Simulation summary

Crystal & Space group & System & measured & Method & Remark & Result \\
\hline
Ca2TiO3F2 & P4/nmm & on the lattice of Sr2TiO3F2 & - & GGA-PBEsol & - & hole conductivity effective mass (directional harmonic mean) 1.465 m_e \\
AgHgSI & Pmma & biaxial ε$_∥$ = +2.4%, (001) plane & - & DFT-LDA & doubtful & hole conductivity effective mass (directional harmonic mean) 1.252 m_e \\
Pb4SnSe2Te3 & Imm2 & - & - & WC & doubtful & hole conductivity effective mass (directional harmonic mean) 0.098 m_e \\
In3Al2B3P8 & P222 & - & - & MS2 & - & hole conductivity effective mass (directional harmonic mean) 0.287 m_e \\
MgSbTe$_2$Cl & C2/m & - & - & mBEEF & - & hole conductivity effective mass (directional harmonic mean) 0.614 m_e \\
BaSrZr$_2$O$_6$ & Imm2 & uniaxial strain ε = +1% along [100] & - & GGA-PBEsol & doubtful & hole conductivity effective mass (directional harmonic mean) 2.444 m_e \\
Mg$_2$Zn$_2$TeS$_3$ & Cm & - & - & GLLB-SC & doubtful & hole conductivity effective mass (directional harmonic mean) 0.461 m_e \\
C$_6$H$_{16}$B$_2$Cl$_4$N$_2$ & P$\bar{1}$ & - & - & r²SCAN+D3(BJ)-ATM & - & hole conductivity effective mass (directional harmonic mean) 3.377 m_e \\
LaTiBiO$_6$ & P312 & - & - & OFR2 & doubtful & hole conductivity effective mass (directional harmonic mean) 3.595 m_e \\
Zr3Pt4As4 & I-42m & on the lattice of Zr3Pt4Sb4 & - & r²SCAN & doubtful & hole conductivity effective mass (directional harmonic mean) 0.236 m_e \\
CaThBr6 & C2/m & - & - & rVV10 & - & hole conductivity effective mass (directional harmonic mean) 1.768 m_e; G$_{VRH}$ 9.23 GPa; polycrystalline Young's modulus (Hill) 23.83 GPa; frequency of the highest optical mode at Γ in the computed cell 217.7 cm⁻¹; Voigt-Reuss-Hill Poisson ratio ν$_{VRH}$ 0.291 \\
zinc-blende cadmium(II) selenide & F$\bar{4}$3m & +2.4% (110) biaxial strain, out-of-plane dimension fixed & unstrained CdSe (P63mc): hole mass 0.6 m_e (density-of-states) & AM05 & - & hole conductivity effective mass (directional harmonic mean) 0.139 m_e; total energy per atom referenced to zero strain 10.64 meV atom⁻¹; average in-plane stress (σ$_{xx}$ + σ$_{yy}$)/2 (tensile > 0) 2.419 GPa \\
Y$_2$ZnGeN$_4$ & I$\bar{4}$ & - & - & r²SCAN+D3(BJ)-ATM & - & hole conductivity effective mass (directional harmonic mean) 2.044 m_e \\
Zr$_2$SnS$_6$ & P$\bar{3}$m1 & - & - & rev-vdW-DF2 & - & hole conductivity effective mass (directional harmonic mean) 0.738 m_e \\
Na$_2$HOCl & P2$_1$/m & - & - & HSE & doubtful & hole conductivity effective mass (directional harmonic mean) 1.679 m_e \\
HfTiFe$_3$As$_2$ & R3m & periodic 1/1 multilayer & - & r²SCAN & - & hole conductivity effective mass (directional harmonic mean) 0.476 m_e \\
K3Li2Nb5O15 & P4/mbm & -1.5% biaxial strain in the (110) plane & - & r²SCAN & - & hole conductivity effective mass (directional harmonic mean) 2.028 m_e; total energy per atom referenced to zero strain 7.155 meV atom⁻¹; average in-plane stress (σ$_{xx}$ + σ$_{yy}$)/2 (tensile > 0) -6.114 GPa \\
Be2Ge2P3Sb & C2 & - & - & TASK & - & hole conductivity effective mass (directional harmonic mean) 0.209 m_e \\
Be$_2$Hg$_2$STe$_3$ & Pmm2 & - & - & EV93 & - & hole conductivity effective mass (directional harmonic mean) 0.212 m_e \\
Ca$_8$Bi$_3$SbO$_2$ & Amm2 & - & - & SG4 & - & hole conductivity effective mass (directional harmonic mean) 0.191 m_e \\
CsAlSe$_2$ & Ama2 & - & - & GGA-PBEsol & doubtful & hole conductivity effective mass (directional harmonic mean) 1.833 m_e \\
K$_4$CdP$_2$ & R$\bar{3}$m & keeping the K$_4$CdAs$_2$ lattice & - & GGA-PBEsol & - & hole conductivity effective mass (directional harmonic mean) 2.246 m_e \\
Pb$_2$Sb$_2$STe$_4$ & R3m & - & - & r²SCAN & - & hole conductivity effective mass (directional harmonic mean) 0.310 m_e \\
Rb$_3$AuSeS & R3c & - & - & HLE16 & doubtful & hole conductivity effective mass (directional harmonic mean) 8.189 m_e \\